{"compound": "LaMg2Ga", "space_group": "Cmcm", "method": "DFT-r2SCAN", "unscreened Drude ħω_p [eV]": 1.95, "lowest of the three principal unscreened plasma energies [eV]": 1.86, "position of the lowest plasmon resonance [eV]": 11.79, "−ε′/ε″ (633 nm)": 0.33, "solar-weighted absorptance of an optically thick sample [%]": 38, "luminous transmittance of a 10 nm thick film [%]": 18}
{"compound": "SrCuZn11", "space_group": "C2/m", "method": "DFT-r2SCAN", "plasma frequency ωp [eV]": 5.83, "rms band velocity at the Fermi level [×10⁵ m/s]": 8.07, "ρ0 × λ [×10⁻¹⁶ Ω m²]": 12.6, "lowest plasma frequency ωp [eV]": 5.26, "ħω_p (max) [eV]": 6.78, "electrical resistivity times electron mean free path (ρ·λ) for transport along the best axis [×10⁻¹⁶ Ω m²]": 10.5}
{"compound": "BeHgGeSe4", "space_group": "I-4", "method": "DFT-r2SCAN", "heat of formation [eV/atom]": -0.46}
{"compound": "molybdenum triboride", "space_group": "C2/m", "method": "PET-OMat-S (machine-learned potential)", "remark": "without LO-TO splitting", "ω_max(Γ) [1/cm]": 819}
{"compound": "PuOs4P12", "space_group": "Im-3", "method": "DFT-r2SCAN", "occupied P 3p band center relative to the Fermi level [eV]": -4.04}
{"compound": "K3NaMo2O8", "space_group": "C2/c", "method": "DFT-r2SCAN", "magnitude of e²qQ/h at the Mo site [MHz]": 2.77, "highest Mo NQR frequency [MHz]": 0.737}
{"compound": "BiSeCl", "space_group": "P21/m", "method": "HSE06+D3(BJ)", "heat of formation [eV/atom]": -0.71}
{"compound": "Ti5WSn2", "space_group": "I4/mmm", "method": "DFT-r2SCAN", "volume [Å^3/atom]": 17.6}
{"compound": "K2LiIrH6", "space_group": "Fm-3m", "method": "DFT-r2SCAN", "heat of formation [eV/atom]": -0.46}
{"compound": "cubic zinc telluride", "system": "+2.4% [001] uniaxial strain", "method": "DFT-PBEsol", "strain energy [meV atom⁻¹]": 1.922, "σ_uniaxial (tensile > 0) [GPa]": 1.077}
{"compound": "a-La0.46Hf0.38Si0.16O1.615N0.103", "method": "r2SCAN+rVV10", "remark": "a learned potential made the glass", "gravimetric density [g/cm³]": 6.853, "Young's modulus (Y) [GPa]": 96.378, "average cation coordination number": 6.154, "average distance between bonded atoms [Å]": 2.269, "formation energy per atom [eV/atom]": -3.520}
{"compound": "NpSe2S", "space_group": "P21/m", "method": "r2SCAN+rVV10", "calculated direct band gap [eV]": 0.18, "calculated band gap in the presence of spin-orbit coupling [eV]": 0.00}